First-principles data

r2SCAN+rVV10 predicts that cubic YSb(100)/rhombohedral Y$_6$WO$_{12}$(01-12) has a minimum atom–atom distance between film and substrate of 2.07 Å and an interfacial dipole energy of 0.71 eV.
r²SCAN gives Sr2MgTeO6 (space group C2/m) a volume of 12.4 Å^3/atom.
r2SCAN+rVV10 gives C$_6$H$_{16}$N$_6$O$_{10}$Zn (space group C2/c, no. 15) an energy above the convex hull of 47 meV/atom, an atomization energy per atom of 4.46 eV/atom and a ρ$_{calc}$ of 1.92 g/cm3.
r2SCAN+rVV10 predicts that FrRb4I5 (space group R-3m, rhombohedral) has an ab-plane effective electron mass of 0.36 m_0 and an electron m* (∥ c) of 0.45 m_0.
HSE predicts that Al$_5$GaP$_6$ (space group P31m, no. 157) has a theoretical largest eigenvalue gap in the neighborhood of the Fermi level of 2.488 eV and a theoretical electronic gap between occupied and empty levels of 2.488 eV.
Experiment gives Zr5Si3 (P63/mcm) a Debye temperature of 434 K (calorimetric, low-temperature specific heat). r²SCAN gives Mn5Si3-type Zr5Si3 (space group P63/mcm) (remark: metallic, and in good metals electrons carry most of the heat) a carrier thermal conductivity at 300 K according to the Wiedemann–Franz law of 19 W m-1 K-1, a Pugh's ratio B/G of 1.51, a longitudinal wave velocity of 6.57 km s⁻¹, a transverse speed of sound of 3.90 km s⁻¹, a Debye sound velocity v$_D$ of 4.32 km s⁻¹, a Debye temperature T$_D$ of 479 K and a κ$_L$,min of 1.1 W m-1 K-1.
DD-r2SCANH+SOC predicts that C$_5$H$_4$I$_2$OS$_2$ (space group C2/c, no. 15) has a theoretical energy band gap of 3.68 eV.
GGA-PBEsol gives Ti$_6$Hg$_3$N$_4$ (space group P6$_3$/mmc, no. 194) a formation enthalpy of -1.31 eV/atom.